Formula	Space group	Theory	Cell volume V (hexagonal axes) [Å³]	Number of formula units Z
CaSrSTe	R3m, rhombohedral	MS1	366.2	3